Simulation summary

compound & symmetry & functional & result \\
\hline
Sc4Pd2Zn5 & P2/m & DFT (r2SCAN) & free-carrier plasma frequency 3.51 eV; √⟨v_F²⟩ 3.87 ×10⁵ m/s; ρλ 17.0 ×10⁻¹⁶ Ω m²; plasma frequency along the direction where it is lowest 2.91 eV; largest principal value of ω$_{p}$ 3.90 eV; resistivity × MFP along the best axis 14.9 ×10⁻¹⁶ Ω m² \\
Ag$_{2}$Mg$_{2}$Sr & I4/mmm, tetragonal & DFT (r2SCAN) & free-carrier plasma frequency 5.70 eV; √⟨v_F²⟩ 7.47 ×10⁵ m/s; ρλ 12.8 ×10⁻¹⁶ Ω m²; plasma frequency along the direction where it is lowest 5.34 eV; largest principal value of ω$_{p}$ 5.88 eV; resistivity × MFP along the best axis 11.9 ×10⁻¹⁶ Ω m² \\
InZnV$_{4}$C$_{2}$ & P$\bar{6}$m2, hexagonal & DFT (r2SCAN) & free-carrier plasma frequency 2.76 eV; √⟨v_F²⟩ 2.84 ×10⁵ m/s; ρλ 19.9 ×10⁻¹⁶ Ω m²; plasma frequency along the direction where it is lowest 2.44 eV; largest principal value of ω$_{p}$ 2.90 eV; resistivity × MFP along the best axis 17.9 ×10⁻¹⁶ Ω m² \\
Ca8P5Se & I-4 & DFT (r2SCAN) & free-carrier plasma frequency 1.64 eV; √⟨v_F²⟩ 2.27 ×10⁵ m/s; ρλ 45.1 ×10⁻¹⁶ Ω m² \\
SrCu2Al2 & P4/nmm & DFT (r2SCAN) & free-carrier plasma frequency 5.30 eV; √⟨v_F²⟩ 6.70 ×10⁵ m/s; ρλ 12.4 ×10⁻¹⁶ Ω m²; plasma frequency along the direction where it is lowest 4.42 eV; largest principal value of ω$_{p}$ 5.68 eV; resistivity × MFP along the best axis 10.3 ×10⁻¹⁶ Ω m² \\
Pt$_{3}$Fe$_{2}$Ti & Pmmm, orthorhombic & DFT (r2SCAN) & free-carrier plasma frequency 5.09 eV; √⟨v_F²⟩ 5.55 ×10⁵ m/s; ρλ 11.5 ×10⁻¹⁶ Ω m²; plasma frequency along the direction where it is lowest 3.65 eV; largest principal value of ω$_{p}$ 5.78 eV; resistivity × MFP along the best axis 8.35 ×10⁻¹⁶ Ω m² \\
Ir$_{4}$Ti$_{3}$Zr & P4/mmm, tetragonal & DFT (r2SCAN) & free-carrier plasma frequency 4.30 eV; √⟨v_F²⟩ 4.79 ×10⁵ m/s; ρλ 14.0 ×10⁻¹⁶ Ω m²; plasma frequency along the direction where it is lowest 3.74 eV; largest principal value of ω$_{p}$ 5.24 eV; resistivity × MFP along the best axis 9.01 ×10⁻¹⁶ Ω m² \\
Sc4Cd3Al & P4/mmm & DFT (r2SCAN) & free-carrier plasma frequency 3.36 eV; √⟨v_F²⟩ 3.46 ×10⁵ m/s; ρλ 16.9 ×10⁻¹⁶ Ω m²; plasma frequency along the direction where it is lowest 2.69 eV; largest principal value of ω$_{p}$ 3.64 eV; resistivity × MFP along the best axis 14.2 ×10⁻¹⁶ Ω m² \\
InTi$_{4}$C$_{2}$Se & P$\bar{6}$m2, hexagonal & DFT (r2SCAN) & free-carrier plasma frequency 2.89 eV; √⟨v_F²⟩ 4.24 ×10⁵ m/s; ρλ 25.5 ×10⁻¹⁶ Ω m²; plasma frequency along the direction where it is lowest 2.10 eV; largest principal value of ω$_{p}$ 3.21 eV; resistivity × MFP along the best axis 20.2 ×10⁻¹⁶ Ω m² \\
Rh$_{2}$La$_{3}$ & P$\bar{3}$m1, trigonal & DFT (r2SCAN) & free-carrier plasma frequency 3.61 eV; √⟨v_F²⟩ 4.38 ×10⁵ m/s; ρλ 17.2 ×10⁻¹⁶ Ω m²; plasma frequency along the direction where it is lowest 3.24 eV; largest principal value of ω$_{p}$ 3.78 eV; resistivity × MFP along the best axis 15.5 ×10⁻¹⁶ Ω m² \\
Ta5Si & Cmmm & DFT (r2SCAN) & free-carrier plasma frequency 3.74 eV; √⟨v_F²⟩ 4.20 ×10⁵ m/s; ρλ 15.6 ×10⁻¹⁶ Ω m²; plasma frequency along the direction where it is lowest 3.20 eV; largest principal value of ω$_{p}$ 4.17 eV; resistivity × MFP along the best axis 12.9 ×10⁻¹⁶ Ω m² \\
In$_{12}$Ir$_{6}$Sr & R$\bar{3}$m, rhombohedral & DFT (r2SCAN) & free-carrier plasma frequency 3.35 eV; √⟨v_F²⟩ 5.32 ×10⁵ m/s; ρλ 25.1 ×10⁻¹⁶ Ω m²; plasma frequency along the direction where it is lowest 3.18 eV; largest principal value of ω$_{p}$ 3.43 eV; resistivity × MFP along the best axis 24.5 ×10⁻¹⁶ Ω m² \\
Sn$_{8}$Mg$_{8}$La$_{5}$ & C2/m, monoclinic & DFT (r2SCAN) & free-carrier plasma frequency 1.38 eV; √⟨v_F²⟩ 2.52 ×10⁵ m/s; ρλ 72.2 ×10⁻¹⁶ Ω m²; plasma frequency along the direction where it is lowest 1.05 eV; largest principal value of ω$_{p}$ 1.78 eV; resistivity × MFP along the best axis 47.4 ×10⁻¹⁶ Ω m² \\
SrGeP & P4/nmm, tetragonal & r²SCAN+rVV10 & free-carrier plasma frequency 4.15 eV; √⟨v_F²⟩ 7.52 ×10⁵ m/s; ρλ 24.1 ×10⁻¹⁶ Ω m²; plasma frequency along the direction where it is lowest 2.58 eV; largest principal value of ω$_{p}$ 4.74 eV; resistivity × MFP along the best axis 19.7 ×10⁻¹⁶ Ω m² \\
Ni$_{3}$Dy$_{2}$Si$_{5}$ & Ibam, orthorhombic & DFT (r2SCAN) & free-carrier plasma frequency 3.32 eV; √⟨v_F²⟩ 5.18 ×10⁵ m/s; ρλ 24.9 ×10⁻¹⁶ Ω m²; plasma frequency along the direction where it is lowest 2.63 eV; largest principal value of ω$_{p}$ 3.69 eV; resistivity × MFP along the best axis 20.1 ×10⁻¹⁶ Ω m² \\
Al$_{12}$ZnMg$_{16}$ & I$\bar{4}$3m, cubic & DFT (r2SCAN) & free-carrier plasma frequency 4.57 eV; √⟨v_F²⟩ 7.04 ×10⁵ m/s; ρλ 18.0 ×10⁻¹⁶ Ω m² \\